DFT results

Within r2SCAN+U, ZnWO₃ (Fddd) is found to have a volumetric mass density of 8.44 g/cm³ and a signed distance to the hull of all other phases (positive above) of 126 meV per atom.
LaNiRhGa (R3m) was studied in r2SCAN meta-GGA, where its C11 equals 145 GPa, its C12 equals 53.1 GPa, its C13 equals 63.3 GPa, its C33 equals 126 GPa, its C44 equals 18.2 GPa and its C14 equals -4.4 GPa.
Oxygen-site germanium (Ge(O)) in PbZrO₃ (Pbam) was studied in the study of a defect (r2SCAN, along one configuration coordinate), where its defect luminescence FWHM at room temperature equals 0.50 eV and its Huang-Rhys factor of the defect equals 16.0.
A (110)-oriented surface of ScZr₃N (Pm3̄m) (ScZrN-terminated, with 2 Zr beneath) was studied in r2SCAN meta-GGA, where its work function φ equals 2.90 eV.